Calculated properties

crystal	method	spin moment of Cu [μB]
orthorhombic copper germanate	PBE+D3	0.57